We ran r2SCAN+rVV10 on C$_{34}$H$_{42}$Cl$_{2}$N$_{2}$ (P$\bar{1}$, #2) and found that its electron m* at 14° relative to [10$\bar{1}$] is 6.4 m0 and its electron m* at 17° relative to [101] is 18 m0.
When C11H9NO2Se (P-1) is calculated with r2SCAN+rVV10, the V$_{zz}$(N) is -9.74 ×10²¹ V/m², the EFG asymmetry parameter η at the N site is 0.26, the abs(C$_{Q}$) for N is 4.81 MHz, the highest NQR transition frequency for N is 3.93 MHz, the V$_{zz}$(Se) is -3.91 ×10²¹ V/m² and the EFG asymmetry parameter η at the Se site is 0.78.